First-principles data

formula	symmetry	case	method	remark	energy barrier for dissociating gaseous H2 on the surface (r²SCAN) [eV]
Sc2BiO	P4/nmm	(100) surface	r2SCAN	on (100), with the saddle 0.42 eV below the gas	0